DFT results

Compound  Space group  Method  Result
C2/m Ti8Se3(001) on Pm-3m CoAl(110)  -  r²SCAN+rVV10  work of interfacial separation 3.15 J m-2; shortest distance across the interface 2.18 angstrom; ΔΦ (Ti<sub>8</sub>Se<sub>3</sub> relative to CoAl) -1.29 eV
C<sub>16</sub>H<sub>14</sub>ClNO<sub>4</sub>  #2  r²SCAN+rVV10  E(VB) − E(VB−1) 0.00 eV
thallium iron plutonium oxide (TlFePuO<sub>6</sub>)  #163  r²SCAN  d<sub>NN</sub>(Fe–O) 2.01 angstrom; d<sub>NN</sub>(Pu–O) 2.06 angstrom; d<sub>NN</sub>(Tl–O) 2.29 angstrom
BiAsSe<sub>3</sub>  #160  GW (G0W0 from r²SCAN)  calculated band gap 0.71 eV
Os-Al compound OsAl<sub>2</sub>  #139  r²SCAN  average sound velocity v<sub>m</sub> 4.39 km/s; maximum speed of sound in any direction 6.89 km/s; slowest speed of sound in any crystal direction 3.40 km/s; acoustic impedance Z (polycrystal) 63.8 MRayl; minimum lattice thermal conductivity at 300 K (Cahill model) 1.17 W/m·K
Ba-Sr-Pd compound BaSrPd<sub>2</sub>  #38  r²SCAN  DOS at the Fermi level 0.14 per eV per atom
potassium gold tantalum selenide (K<sub>2</sub>AuTaSe<sub>4</sub>)  #70  r²SCAN+rVV10  ΔE<sub>f</sub> -1.01 eV/atom
Ca-La-Zn compound Ca<sub>2</sub>LaZn<sub>9</sub>  #166  r²SCAN  K<sub>0</sub> 66 GPa